Within DFT-PBEsol, Ni2Sn3 (space group R-3c) is found to have a volume of the conventional unit cell (hexagonal axes) of 574.6 Å³ and a number of formula units Z of 6. Within DFT (r2SCAN), PtCu3 (space group Pm-3m) is found to have a unit cell volume (4 atoms) of 50.21 Å³ and a volume per atom of 12.55 Å³. Within DFT (r2SCAN), LaAcBe2O5 (space group Cc) is found to have a unit cell volume (Z = 4) of 427.3 Å³ and a volume per atom of 11.87 Å³. Within optB86b-vdW, CaLaGaSi (space group Amm2) is found to have a unit cell volume (8 atoms) of 203.6 Å³ and a volume per atom of 25.45 Å³. Within HSE03, Zr2TiPd2In3 (space group Amm2) is found to have a cell volume V of 315.5 Å³, a number of formula units Z of 2 and a volume per atom of 19.72 Å³. Within PET-OMAD-S (machine-learned potential), GaIn3N3As (space group P3m1) is found to have a volume of the conventional unit cell of 135.6 Å³ and a number of atoms in the cell of 8. Li4Sr2PbSn (space group Pmm2) was studied in DFT (r2SCAN), where its cell volume V (Z = 1) equals 211.7 Å³. Within DFT (r2SCAN), Fe13Ni3 (space group Amm2) is found to have a cell volume V of 371.5 Å³, a number of formula units Z of 2 and a volume per atom of 11.61 Å³. Within PET-OMat-S (machine-learned potential), CdSiP2 (cadmium silicon phosphide) (space group I-42d) is found to have a volume of the unit cell (16 atoms) of 346.7 Å³ and a volume per atom of 21.67 Å³. ordered Hg0.5Cd0.5Se0.5Te0.25S0.25 (space group P1) was studied in DFT-PBEsol, where its cell volume equals 231.4 Å³ and its number of atoms in the cell equals 8. YPd2Ga (space group Pnma) was studied in DFT (r2SCAN), where its unit cell volume (Z = 4) equals 291.5 Å³ and its volume per atom equals 18.22 Å³. CrMoPt8 (space group P4/m) was studied in AM05, where its unit-cell volume (Z = 1) equals 145.8 Å³.